HSEsol gives Zn₂SiO₄ phase II a calculated band gap of 4.73 eV. In experiments on Zn2SiO4 (willemite, R-3), the band gap is 5.4 eV.
HSE06 with spin–orbit coupling predicts that negative charge carriers (e⁻) in Cu₂HgSiTe₂S₂ (space group C2) has a Seebeck coefficient at 300 K (doping 1e+18 per cm³) of -254 μV/K, a Seebeck coefficient at 300 K (doping 1e+19 per cm³) of -102 μV/K and a Seebeck coefficient at 300 K (doping 1e+20 per cm³) of -64 μV/K.
r2SCAN+rVV10 gives the (110) surface plane of NaInTe₂ (space group I4/mcm) a surface energy of 0.26 J/m2.
r²SCAN predicts that Pt14AgSb (space group Cmmm) has a mean Bader charge (Pt) of -0.09 e, a mean Bader charge (Ag) of 0.26 e and a mean Bader charge (Sb) of 0.99 e.
LDA gives VCu₃ (space group Fm3̄m) an energy of formation of 0.15 eV/atom.
r2SCAN+rVV10 gives the (100) surface plane of W₄Mn (space group I4/m) (10.3 Å thick film) a density of states within about 0.2 eV of the Fermi level of 0.640 states/eV per atom, a spin polarisation near the Fermi level of -0.46 % and a largest spin moment on one atom of 3.651 μB.
r2SCAN with spin–orbit coupling gives Bi₄Te₅S (space group Cm) (remark: The undoped crystal's own electrons and holes change the coefficient by 10 μV/K or more up to 10¹⁹ per cm³ at 300 K, up to 10²⁰ at 600 K and up to 10²⁰ at 900 K, and the second set's often at heavier doping and lower temperature too. Those values, of which some even have their sign reversed, hang on the gap, and on giving electrons and holes the same relaxation time. r2SCAN usually makes a gap too narrow. HSE06 gives these bands a gap of 0.04 eV) a undoped Seebeck coefficient (third, 300 K) of 114 μV/K, a undoped Seebeck coefficient (third, 600 K) of 204 μV/K and a undoped Seebeck coefficient (third, 900 K) of 176 μV/K.
r²SCAN gives amorphous Co₅₇Ni₂₇B₁₆ (remark: a learned potential made the glass; some cells are partly ordered) a harmonic heat capacity (500 K) of 0.464 J/(g K) and a harmonic heat capacity (600 K) of 0.471 J/(g K).